DFT results

At the TM level, tetragonal Pb<sub>2</sub>AgCuS<sub>2</sub>F<sub>2</sub> (P-4m2, tetragonal) shows a theoretical lowest direct band-gap energy E<sub>dir</sub> of 1.574 eV. According to DFT (r2SCAN), YInO3 (Pnma) (+1.5% shear strain between [001] and [010]) has a theoretical lowest direct band-gap energy E<sub>dir</sub> of 3.428 eV. According to HSE03+SOC, monoclinic ZrSe<sub>3</sub> (P2<sub>1</sub>/m, monoclinic) (biaxial ε<sub>∥</sub> = -3%, (001) plane) has a theoretical lowest direct band-gap energy E<sub>dir</sub> of 0.656 eV. According to DFT (PBEsol), orthorhombic ZrTiGe<sub>2</sub>O<sub>8</sub> (Immm, orthorhombic) has a theoretical lowest direct band-gap energy E<sub>dir</sub> of 1.416 eV.